DFT results

Formula	Space group	Method	Energy of formation [eV/atom]
hexagonal LaPtIn	P-62m	r2SCAN meta-GGA	-1.10
CsCl-type NpTe	-	MS1	-0.26